{"formula": "AuCu3O2", "sg": "P2", "xc": "PBEsol", "cell volume V (12 atoms) [Å³]": 163.5}
{"formula": "VCr3", "sg": "Fm-3m, no. 225", "xc": "r²SCAN+rVV10", "unit-cell volume (Z = 4) [Å³]": 185.2}
{"formula": "Zr2Nb3MoB12", "sg": "P6/mmm", "xc": "r2SCAN", "volume of the unit cell [Å³]": 170.5, "number of formula units Z": 1}
{"formula": "Ba3MgZn2Cu6", "sg": "C2/m", "xc": "LDA", "unit-cell volume (24 atoms) [Å³]": 507.0}
{"formula": "TiPdAgSi", "sg": "F-43m, no. 216", "xc": "PET-MAD-S 1.6 (machine-learned potential)", "cell volume (Z = 4) [Å³]": 240.7, "volume per atom [Å³]": 15.04}
{"formula": "TlNiGaF6", "sg": "P312, no. 149", "xc": "PBEsol", "volume of the conventional unit cell [Å³]": 142.9, "number of atoms in the cell": 9}
{"formula": "GeBiSbTe4", "sg": "I-4m2, no. 119", "xc": "PET-OMAD-S (machine-learned potential)", "cell volume (14 atoms) [Å³]": 438.5}
{"formula": "TiIrPd", "sg": "Cmcm, no. 63", "xc": "r2SCAN", "cell volume V (Z = 4) [Å³]": 176.4, "volume per atom [Å³]": 14.70}
{"formula": "V3CoN", "sg": "Cmcm, no. 63", "xc": "r2SCAN", "unit cell volume (Z = 4) [Å³]": 221.2}
{"formula": "CsS3", "sg": "P-1", "xc": "r²SCAN+rVV10", "cell volume V [Å³]": 482.6, "number of atoms in the cell": 16}
{"formula": "BAs", "sg": "P63/mmc", "xc": "r2SCAN", "unit cell volume [Å³]": 49.79, "number of atoms in the cell": 4}
{"formula": "IrPtNiAl3", "sg": "P4mm, no. 99", "xc": "PBE", "unit cell volume [Å³]": 81.21, "number of atoms in the cell": 6, "volume per atom [Å³]": 13.54}